Computed values

thallium tetrathiophosphate (#62) was studied in r2SCAN+rVV10, where its Tl RMS displacement per axis at 0 K equals 0.048 Å, its P RMS displacement per axis at 0 K equals 0.051 Å and its S RMS displacement per axis at 0 K equals 0.061 Å.

intermetallic Ca3Pt2Ga9 (#71) was studied in r2SCAN, where its DOS at the Fermi level (SOC included) equals 0.31 per eV per atom.